formula, symmetry, case, method, result
Cs3BaZrSbTe3, P21/c, temperature: 300, Boltzmann equation in r²SCAN, "isotropic average of the lattice thermal conductivity tensor at room temperature (Boltzmann transport, r2SCAN meta-GGA) 0.19 W/m-K; worst-direction phonon thermal conductivity kph at room temperature (Boltzmann transport, r2SCAN) 0.17 W/m-K; r2SCAN Boltzmann-transport lattice thermal conductivity anisotropy (highest/lowest direction) at room temperature 1.21; mode-averaged phonon linewidth normalized by frequency at room temperature with the r2SCAN meta-GGA 6.4 %; wave-like tunneling fraction of the lattice thermal conductivity at room temperature calculated with r2SCAN 62 %"
cubic TiPtSi, F4̄3m, temperature: 300, Boltzmann equation in r²SCAN+rVV10, "isotropic average of the lattice thermal conductivity tensor at room temperature (Boltzmann transport, r2SCAN meta-GGA) 30.37 W/m-K; worst-direction phonon thermal conductivity kph at room temperature (Boltzmann transport, r2SCAN) 30.37 W/m-K; r2SCAN Boltzmann-transport lattice thermal conductivity anisotropy (highest/lowest direction) at room temperature 1.00; mean phonon Γ/ω (r2SCAN+vdW, 300 K) 0.4 %; ratio of coherence conductivity κc to total lattice thermal conductivity κL at room temperature (BTE with the r2SCAN functional) 0.78 %"